{"compound": "ZnNi2Ca2(100) surface", "space_group": "Immm", "system": "4.1-Å-thick slab", "method": "PBEsol+DMFT", "electronic heat capacity coefficient [mJ/(mol K²)]": 5.235}
{"compound": "AlCo2Ho2", "space_group": "Immm", "method": "DFT-r2SCAN", "hull distance [meV atom⁻¹]": 4, "DOS at the Fermi level [per eV per atom]": 0.71, "band-structure Sommerfeld coefficient γ_band [mJ/(mol K²)]": 8.35, "calculated density [g/cc]": 8.64, "total magnetic moment without the 4f contribution [μB per formula unit]": 0.00}
{"compound": "Cu3Au-type Pt3V", "system": "+2% axial strain in the [111] direction", "method": "PBEsol+DMFT", "electronic heat capacity coefficient [mJ/(mol K²)]": 43.76}
{"compound": "HgBeS2", "space_group": "R3m", "method": "DFT-r2SCAN", "lowest optical-branch frequency at the BZ center (negative for an imaginary mode) [cm-1]": 55.24, "average linear CTE at 300 K [ppm/°C]": 8.743, "linear thermal expansion coefficient perpendicular to the c axis at 300 K [ppm/°C]": 13.70, "αc at 300 K [ppm/°C]": -1.179, "mode-averaged Grüneisen parameter at T = 300 K": 0.971, "molar heat capacity at constant pressure and 300 K [J/(mol K)]": 87.12}
{"compound": "CaLaBi6", "space_group": "P4/mmm", "method": "r2SCAN+rVV10", "hull distance [meV atom⁻¹]": 39, "cohesive energy [eV/atom]": 3.25, "DOS at the Fermi level [per eV per atom]": 0.48, "band-structure Sommerfeld coefficient γ_band [mJ/(mol K²)]": 9.04, "calculated density [g/cc]": 9.75, "formation energy with SOC [eV/atom]": -0.521}
{"compound": "Sn4AuNiSr2", "space_group": "Amm2", "method": "DFT-r2SCAN", "hull distance [meV atom⁻¹]": 15, "cohesive energy [eV/atom]": 3.66, "DOS at the Fermi level [per eV per atom]": 0.37, "band-structure Sommerfeld coefficient γ_band [mJ/(mol K²)]": 6.96, "calculated density [g/cc]": 7.26, "formation energy with SOC [eV/atom]": -0.576}
{"compound": "La2NiPt3As4", "space_group": "P-4m2", "method": "DFT-r2SCAN", "hull distance [meV atom⁻¹]": 75, "cohesive energy [eV/atom]": 5.09, "DOS at the Fermi level [per eV per atom]": 0.29, "band-structure Sommerfeld coefficient γ_band [mJ/(mol K²)]": 6.8, "calculated density [g/cc]": 10.53, "formation energy with SOC [eV/atom]": -0.977}
{"compound": "SnPdNiY", "space_group": "F-43m", "method": "DFT-r2SCAN", "hull distance [meV atom⁻¹]": 110, "cohesive energy [eV/atom]": 4.67, "DOS at the Fermi level [per eV per atom]": 0.56, "band-structure Sommerfeld coefficient γ_band [mJ/(mol K²)]": 5.32, "calculated density [g/cc]": 8.56, "formation energy with SOC [eV/atom]": -0.630}
{"compound": "amorphous Si57Ca43 oxynitride with 31% N", "method": "r2SCAN+rVV10", "remark": "a learned potential made the glass", "vibrational entropy at 300 K [k_B per atom]": 1.91, "phonon zero-point energy [meV atom⁻¹]": 89.0}
{"compound": "PdRh3Sc4", "space_group": "P4/mmm", "method": "DFT-r2SCAN", "hull distance [meV atom⁻¹]": 6, "cohesive energy [eV/atom]": 5.59, "DOS at the Fermi level [per eV per atom]": 0.40, "band-structure Sommerfeld coefficient γ_band [mJ/(mol K²)]": 7.52, "calculated density [g/cc]": 7.32}
{"compound": "amorphous W64Si36", "method": "DFT-r2SCAN", "remark": "a learned potential made the glass", "vibrational entropy at 300 K [k_B per atom]": 3.73, "phonon zero-point energy [meV atom⁻¹]": 38.6}
{"compound": "CaMnO3", "space_group": "Pnma", "method": "r2SCAN+U, quasi-harmonic to first order, at constant pressure, with the electrons' part, if any", "heat capacity at constant pressure at 300 K (r2SCAN+U) [J/(mol K)]": 97.0}
{"compound": "RuIrO4", "space_group": "P-42_1m", "system": "superlattice, 2/2 stacking", "method": "PBEsol+DMFT", "electronic heat capacity coefficient [mJ/(mol K²)]": 10.200}
{"compound": "MgYAuAg", "space_group": "F-43m", "method": "DFT-r2SCAN", "lowest optical-branch frequency at the BZ center (negative for an imaginary mode) [cm-1]": 64.90, "average linear CTE at 300 K [ppm/°C]": 16.12, "mode-averaged Grüneisen parameter at T = 300 K": 2.033, "molar heat capacity at constant pressure and 300 K [J/(mol K)]": 100.92, "entropy at 298.15 K [J/(mol K)]": 177.92}
{"compound": "Mg2Ge3O8", "space_group": "C2/m", "method": "r2SCAN, harmonic", "r2SCAN first phonon gap ω_top/ω_bottom (no gap = 1)": 1, "r2SCAN ZPE [meV atom⁻¹]": 79.5, "harmonic vibrational entropy at 298 K from r2SCAN [J/(mol K)]": 185}
{"compound": "AlB2-type calcium disilicide (CaSi2)", "method": "DFT-r2SCAN", "hull distance [meV atom⁻¹]": 94, "cohesive energy [eV/atom]": 4.14, "DOS at the Fermi level [per eV per atom]": 0.51, "band-structure Sommerfeld coefficient γ_band [mJ/(mol K²)]": 3.60, "calculated density [g/cc]": 2.62, "expt.": "CaSi2 (R-3m): density 2.5 g/cm³ (298 K)"}
{"compound": "Ga2Ru2BaC", "space_group": "P4/mmm", "method": "DFT-r2SCAN", "hull distance [meV atom⁻¹]": 29, "cohesive energy [eV/atom]": 4.95, "DOS at the Fermi level [per eV per atom]": 0.26, "band-structure Sommerfeld coefficient γ_band [mJ/(mol K²)]": 3.66, "calculated density [g/cc]": 7.82}
{"compound": "RuCoNi2", "space_group": "P-6m2", "system": "(11-20) surface, 3.8 Å film", "method": "PBEsol+DMFT", "electronic heat capacity coefficient [mJ/(mol K²)]": 125.40}
{"compound": "Ru2Sc", "space_group": "P6_3/mmc", "method": "DFT-r2SCAN", "isobaric heat capacity at 300 K [J/(mol K)]": 73.8, "specific heat c at T = 300 K [kJ/(kg K)]": 0.298, "electronic heat capacity [J/(mol K)]": 2.1}
{"compound": "amorphous Ga32Si28W20Zn20 oxide", "method": "r2SCAN+rVV10", "remark": "a learned potential made the glass", "vibrational entropy at 300 K [k_B per atom]": 2.33, "phonon zero-point energy [meV atom⁻¹]": 80.4}
{"compound": "FeTi10Sb5", "space_group": "I422", "method": "DFT-r2SCAN", "hull distance [meV atom⁻¹]": 0.0, "cohesive energy [eV/atom]": 4.54, "DOS at the Fermi level [per eV per atom]": 0.74, "band-structure Sommerfeld coefficient γ_band [mJ/(mol K²)]": 28.0, "calculated density [g/cc]": 6.62, "formation energy with SOC [eV/atom]": -0.527}
{"compound": "GaIrCoMg", "space_group": "F-43m", "method": "DFT-r2SCAN", "hull distance [meV atom⁻¹]": 86, "cohesive energy [eV/atom]": 4.41, "DOS at the Fermi level [per eV per atom]": 0.24, "band-structure Sommerfeld coefficient γ_band [mJ/(mol K²)]": 2.28, "calculated density [g/cc]": 10.54, "formation energy with SOC [eV/atom]": -0.292}
{"compound": "Ti4SiP", "space_group": "P4/mcc", "method": "DFT-r2SCAN", "hull distance [meV atom⁻¹]": 71, "cohesive energy [eV/atom]": 5.36, "DOS at the Fermi level [per eV per atom]": 0.46, "band-structure Sommerfeld coefficient γ_band [mJ/(mol K²)]": 6.54, "calculated density [g/cc]": 4.63}
{"compound": "Bi2LaO6", "space_group": "P-31m", "method": "DFT-r2SCAN", "hull distance [meV atom⁻¹]": 111, "cohesive energy [eV/atom]": 4.54, "DOS at the Fermi level [per eV per atom]": 0.41, "band-structure Sommerfeld coefficient γ_band [mJ/(mol K²)]": 8.73, "calculated density [g/cc]": 7.51, "formation energy with SOC [eV/atom]": -1.598}